DFT results

r2SCAN gives sodium indate (NaInO2) in R-3m an electric field gradient Vzz at Na of -0.41 ×10²¹ V/m², an EFG asymmetry parameter η at the Na site of 0.00, a size of the Na NMR quadrupolar coupling CQ of 1.03 MHz, a highest-frequency Na NQR line of 0.516 MHz, an electric field gradient Vzz at In of 4.50 ×10²¹ V/m² and an EFG asymmetry parameter η at the In site of 0.00.